Compound; Symmetry; Case; Theory; Change in cell volume [%]
MnIn₃Mg₂S₈; R3̄m; at 0.5 GPa; r²SCAN; -0.656